formula  space group  theory  result
RbNdW2O8  C2/c  DFT (r2SCAN)  effective mass of holes in the c direction 3.0 mₑ; effective mass of holes normal to the (100) plane 7.5 mₑ; effective hole mass parallel to b 32 mₑ
orthorhombic CaGa4Se7  Pmn2_1  r2SCAN+rVV10  effective mass of holes in the c direction 0.83 mₑ; effective hole mass parallel to b 1.6 mₑ; hole eff. mass (a direction) 5.3 mₑ
monoclinic LaAlSe2  Pm  DFT (r2SCAN)  effective hole mass parallel to b 0.15 mₑ; m_h* (6° from a*) 0.38 mₑ; m* of holes at 6° from the c-axis 1.6 mₑ
monoclinic Tl2CeMgSe4  P2/m  r2SCAN+rVV10  effective hole mass along a direction tilted 6° from the normal to the a–b plane 0.32 mₑ; hole effective mass m_h* at 6° from [100] 1.7 mₑ; effective hole mass parallel to b 1.7 mₑ